Calculated properties

Calculations on Ti2CaO4 (space group Cmcm, No. 63) with r2SCAN+U yield a cell volume of 309.7 Å³ and a number of atoms in the cell of 28.
With r2SCAN+rVV10, we obtain for SnAl16In14TcSb32 (space group P-42m, No. 111) a cell volume of 2029 Å³ and a number of formula units Z of 1.